DFT results

lithium iron silicate (Li2FeSiO4) (P2_1/c, #14)
functional: r2SCAN+U
m_e* (5° from [001]): 0.70 m_0
effective electron mass in the b direction: 0.75 m_0
effective electron mass at 5° to the a* axis: 0.93 m_0

DyY3V4O16 (dysprosium yttrium vanadium oxide) (C222, #21)
functional: r2SCAN
effective electron mass in the a direction: 1.0 m_0
electron effective mass along [001]: 1.4 m_0
effective electron mass in the b direction: 1.4 m_0